Simulation summary

SiO2 [I-42d], at 600 K by r2SCAN -> constant-volume heat capacity 2.30 MJ/(m³ K)